Calculated properties

r2SCAN+U predicts that V3O7 (C2/c) has an electron occupation of the 3d subshell per vanadium atom of 2.9, a centre of gravity of the occupied V 3d states with respect to the top of the valence band of -4.30 eV, an electron occupation of the 2p subshell per oxygen atom of 4.7 and a centre of gravity of the occupied O 2p states with respect to the top of the valence band of -3.73 eV.
r2SCAN+rVV10 gives Y6As2TeSe3 (C2/m) an elastic tensor component C<sub>46</sub> of -12.1 GPa.
r2SCAN+rVV10 gives melt-quenched amorphous Si<sub>92</sub>H<sub>8</sub> (2.207 g/cm3) (remark: a learned potential made the glass; this method failed its lab check; its conductivities tend to be low) an Allen–Feldman thermal conductivity κ<sub>AF</sub> at 300 K of 0.718 W m⁻¹ K⁻¹ and a thermal diffusivity D at T = 300 K of 0.434 mm²/s.
r2SCAN+rVV10 gives Cd4BeTe5 (I-4) a conduction-band density-of-states effective mass of 0.12 mₑ, a N<sub>C</sub> (300 K) of 1.1e+18 per cm³, an energy difference between the first and second conduction bands of 2.06 eV, an effective hole mass of 0.60 mₑ, a m<sub>dh</sub>* of 1.5 mₑ and an effective density of states in the valence band at 300 K of 4.5e+19 per cm³.
r2SCAN with HSE06 band edges predicts that Al on Mg's site in Na2MgSi5O12 (P2/c) (in the growth that favours it most) (remark: further charges may be stable) has a ΔE<sub>f</sub>(q = +1) with the Fermi energy at the VBM of -3.15 eV and a ΔE<sub>f</sub>(q = -1) with the Fermi energy at the VBM of 10.56 eV.
r2SCAN+rVV10 predicts that Au2SeS (Cm) (at 600 K) has a phonon thermal conductivity along the a axis of 1.1 W m⁻¹ K⁻¹, a κ<sub>L</sub> along b of 7.6 W m⁻¹ K⁻¹ and a lattice thermal conductivity along the c axis of 3.4 W m⁻¹ K⁻¹.
r²SCAN gives SrCaMg<sub>4</sub> (F-43m) an interband contribution to ε<sub>2</sub> at 0.5 eV of 53, an interband contribution to ε<sub>2</sub> at 0.75 eV of 50, an interband contribution to ε<sub>2</sub> at 1 eV of 46, an interband contribution to ε<sub>2</sub> at 1.25 eV of 23, an interband contribution to ε<sub>2</sub> at 1.5 eV of 12 and an interband contribution to ε<sub>2</sub> at 2 eV of 4.7.
r²SCAN gives CuIn5S8 (P-42m) a distance to the convex hull of 38 meV/atom, a crystal binding energy relative to isolated atoms of 3.52 eV per atom and a density of 4.26 g/cm^3. As measured, Cu0.5In2.5S4 (alloy, spinel, Fd-3m) has a density of 4.85 g/cm³ (X-ray density).
r²SCAN predicts that LaPdAu3 (P21/m) has an average partial charge on lanthanum by Bader partitioning of 1.68 e, an average partial charge on palladium by Bader partitioning of -0.46 e and an average partial charge on gold by Bader partitioning of -0.40 e.
r2SCAN+rVV10 gives CuPd (110) on Mo<sub>2</sub>N (001) a work of separation W<sub>sep</sub> of 3.41 J/m^2, an adhesion energy W<sub>ad</sub> (capped at twice the metal's surface energy) of 3.41 J/m^2, a θ<sub>c</sub> of 41.6 deg and an interfacial distance of 2.22 angstrom.
r2SCAN+rVV10 predicts that C<sub>4</sub>H<sub>10</sub>ClNO<sub>3</sub> (P2<sub>1</sub>) has an average partial charge on carbon by Bader partitioning of 0.73 e, an average partial charge on hydrogen by Bader partitioning of 0.25 e, an average partial charge on oxygen by Bader partitioning of -1.19 e, an average partial charge on nitrogen by Bader partitioning of -1.15 e and an average partial charge on chlorine by Bader partitioning of -0.75 e.
r2SCAN with HSE06 band edges predicts that the point defect Hf<sub>La</sub> in La<sub>4</sub>Zr<sub>3</sub>O<sub>12</sub> (P1) (Wyckoff position 1a (0.56, 0.09, 0.26)) has a PL FWHM (300 K, hole capture, initial charge 0) of 0.59 eV.
r²SCAN gives EuGe3 (P63/mmc) a (ρλ)_max (worst transport axis) of 39.9 ×10⁻¹⁶ Ω m².
r²SCAN gives Ru substituting for Si in Ni3Si (Pm-3m) (1 in 8) a lattice parameter along the a axis of 3.482 angstrom, a ⟨d⟩ from the doped site to its 12 NNs of 2.499 angstrom and a ΔV<sub>atom</sub>/V<sub>atom</sub> of 1.549 %.
r²SCAN gives inverse Heusler Mn<sub>2</sub>FeGa (F-43m) a mean carrier speed at the Fermi energy of 2.327 10⁵ m/s and a maximum atom-resolved spin moment of 3.318 Bohr magnetons.
r²SCAN predicts that CuAu4In4 (I-42m) (remark: elastically unstable) has a density of 11.1 g/cm^3.